DFT results

Task: estimate the dielectric-dependent PBE0 result for amorphous Be0.6Ge0.4O1.2N0.13 on InAs (remark: a learned potential made the glass; this method failed its lab check).
Answer: calculated insulator band gap 5.937 eV

Task: estimate the dielectric-dependent PBE0 result for a 4H-SiC channel with an a-Sc0.9Ta0.1O1.6 dielectric (remark: a learned potential made the glass).
Answer: calculated insulator band gap 5.752 eV

Task: estimate the dielectric-dependent PBE0 result for a GaN channel with an a-Al0.8Be0.2O1.4 dielectric (remark: a learned potential made the glass).
Answer: calculated insulator band gap 7.33 eV

Q: What does dielectric-dependent PBE0 give for a 4H-SiC channel with an a-Y0.6Be0.4O1.11N0.12 dielectric (remark: a learned potential made the glass)?
A: The calculated insulator band gap is 5.123 eV.

Task: estimate the dielectric-dependent PBE0 result for a 4H-SiC channel with an a-Hf0.8Al0.2O1.38N0.35 dielectric (remark: a learned potential made the glass).
Answer: calculated insulator band gap 4.871 eV

Q: What does dielectric-dependent PBE0 give for a GaN channel with an a-YO0.91N0.39 dielectric (remark: a learned potential made the glass)?
A: The calculated insulator band gap is 3.44 eV.

Task: estimate the dielectric-dependent PBE0 result for amorphous Ga2Zr2O7 on GaN (remark: a learned potential made the glass).
Answer: calculated insulator band gap 5.649 eV

Task: estimate the dielectric-dependent PBE0 result for a 4H-SiC channel with an a-Al0.5La0.5O1.29N0.14 dielectric (remark: a learned potential made the glass).
Answer: calculated insulator band gap 5.16 eV

Q: What does dielectric-dependent PBE0 give for a 4H-SiC channel with an a-Ga0.8La0.2O1.5 dielectric (remark: a learned potential made the glass)?
A: The calculated insulator band gap is 5.055 eV.

Q: What does dielectric-dependent PBE0 give for amorphous Hf0.9Er0.1O1.95 on 4H-SiC (remark: a learned potential made the glass; 4f levels left out)?
A: The calculated insulator band gap is 6.081 eV.

Q: What does dielectric-dependent PBE0 give for a GaN channel with an a-Mg0.5Ta0.5O1.07N0.46 dielectric (remark: a learned potential made the glass)?
A: The calculated insulator band gap is 4.436 eV.

Task: estimate the dielectric-dependent PBE0 result for a GaN channel with an a-Al0.9B0.1O1.5 dielectric (remark: a learned potential made the glass).
Answer: calculated insulator band gap 7.370 eV